Pt2ZrScCa [I-4m2] by r2SCAN meta-GGA → cell volume (Z = 2) 227.7 Å³
La2Pd6AsP [Pmmn] by r2SCAN meta-GGA → volume of the unit cell 394.4 Å³, number of atoms in the cell 20
SnGeSi6 [Pm] by vdW-DF2 → volume of the conventional unit cell 189.9 Å³, number of atoms in the cell 8
PbSi3CGe3 [Pmm2] by GGA-PBEsol → cell volume 156.2 Å³, number of atoms in the cell 8